Calculated properties

EAM (force field) gives NiAuPd3Al (space group P-6m2) a volume of the conventional unit cell of 91.46 Å³, a number of atoms in the cell of 6 and a volume per atom of 15.24 Å³.